Simulation summary

DFT (r2SCAN) predicts that K2C2O4·H2O (C2/c) has a one-dimensional r.m.s. amplitude of vibration of potassium atoms at 298 K of 0.152 angstrom, a one-dimensional r.m.s. amplitude of vibration of hydrogen atoms at 298 K of 0.196 angstrom, a one-dimensional r.m.s. amplitude of vibration of carbon atoms at 298 K of 0.134 angstrom and a one-dimensional r.m.s. amplitude of vibration of oxygen atoms at 298 K of 0.168 angstrom.